First-principles data

Q: What does the study of doping limits (r²SCAN+rVV10, against HSE06's band edges) give for KInGe4Se10 (space group I-4, No. 82)?
A: The CBM energy minus n-type Fermi-level pinning energy is 0.86 eV.

Q: What does the study of doping limits (r²SCAN, against HSE06's band edges) give for Tl3AsO4 (space group P63)?
A: The CBM energy minus n-type Fermi-level pinning energy is 0.20 eV.

Q: What does the study of doping limits (r²SCAN+rVV10, against HSE06's band edges) give for K3I2Br (space group P-3m1, No. 164)?
A: The CBM energy minus n-type Fermi-level pinning energy is -0.46 eV.

Q: What does the study of doping limits (r²SCAN, against HSE06's band edges) give for Sr2BiVO6 (space group Cmc2_1, No. 36)?
A: The CBM energy minus n-type Fermi-level pinning energy is 0.93 eV and the p-type doping limit relative to the valence band maximum is 0.66 eV.